| compound | space group | system | functional | maximum first-shell bond length around gold [Å] | average strain perpendicular to the loading direction [%] |
|---|---|---|---|---|---|
| B19 TiAu | Pmma | -1.5% uniaxial strain along [010] | r²SCAN | 2.939 | 0.506 |